When double perovskite Ba₂MnWO₆ [Fm3̄m, #225] is calculated with r2SCAN+U shifted to the HSE06 gap, the n(0) is 2.13, the ε∞ is 4.53, the index of refraction at 589 nm is 2.19, the νd is 24, the direct-transition absorption onset at α = 1 × 10⁴ cm⁻¹ is 3.46 eV and the calculated absorption edge offset above Eg is 0.19 eV.